First-principles data

* cubic RuPd3 in No. 221: DFT-PBEsol conventional cell volume 56.81 Å³, number of formula units Z 1, volume per atom 14.20 Å³
* Li2Si2O5 in Ccc2: DFT-HSE06 conventional cell volume (36 atoms) 408.2 Å³
* Ta2Si in Pnma: DFT-r2SCAN conventional cell volume (Z = 4) 194.8 Å³, volume per atom 16.23 Å³
* HoZn3P3 in P63/mmc: DFT-r2SCAN conventional cell volume 268.4 Å³, number of atoms in the cell 14, volume per atom 19.17 Å³
* FePt3 in I4/mmm: EAM (force field) conventional cell volume (Z = 2) 111.2 Å³
* Nb5Pd4As4 in I4/m: MACE-MPA-0 (machine-learned potential) conventional cell volume 416.5 Å³, number of atoms in the cell 26, volume per atom 16.02 Å³
* AgNi2RuO6 in R3: r2SCAN+U conventional cell volume (hexagonal axes) 319.8 Å³, number of formula units Z 3
* Hf2Nb2CN3 in Pmm2: DFT-r2SCAN conventional cell volume (8 atoms) 90.86 Å³, volume per atom 11.36 Å³